Q: What does PBEsol give for MgZr8 (No. 191)?
A: The lowest optical phonon at the zone centre (negative if imaginary) is 73.75 cm⁻¹.